Calculated properties

Crystal, Symmetry, Theory, Result
Cs2CaClI3, Immm, PBEsol, cell volume V (Z = 2) 621.3 Å³; volume per atom 44.38 Å³
La7In3O2, I4/mmm, r2SCAN, cell volume V (24 atoms) 683.5 Å³